zinc-blende InP (F-43m) was studied in SCAN, where its conventional cell volume (Z = 4) equals 203.9 Å³ and its volume per atom equals 25.49 Å³.
Zn2Hg2SeTe3 (P3m1, trigonal) was studied in DFT (LDA), where its unit cell volume equals 233.3 Å³ and its number of formula units Z equals 1.